Task: estimate the r²SCAN+rVV10 result for KInSe2 in R-3m.
Answer: cell volume V (hexagonal axes) 322.3 Å³ and number of formula units Z 3

Task: estimate the LDA result for InGaSeTe in R3m.
Answer: cell volume V (hexagonal axes) 344.6 Å³ and number of formula units Z 3

Task: estimate the r2SCAN result for In₃Pt₂Ba in Cmcm, orthorhombic.
Answer: cell volume V (Z = 4) 574.1 Å³

Q: What does PET-MAD-S 1.6 (machine-learned potential) give for GaRh₂V in P4/mmm, tetragonal?
A: The cell volume V is 54.28 Å³ and the number of formula units Z is 1.

Q: What does PET-OMat-S (machine-learned potential) give for Al₈CoFeMn₂ in I4/mmm, tetragonal?
A: The cell volume V is 315.2 Å³, the number of formula units Z is 2 and the volume per atom is 13.13 Å³.

Task: estimate the r2SCAN result for ScTi3Ni4 in R-3m.
Answer: cell volume V (hexagonal axes, 24 atoms) 339.1 Å³ and volume per atom 14.13 Å³

Q: What does MACE-MPA-0 (machine-learned potential) give for W₅Mn₂ in C2/m, monoclinic?
A: The cell volume V is 208.0 Å³ and the number of atoms in the cell is 14.

Task: estimate the r2SCAN result for Au₄CsRbAs₂ in F222, orthorhombic.
Answer: cell volume V (32 atoms) 1105 Å³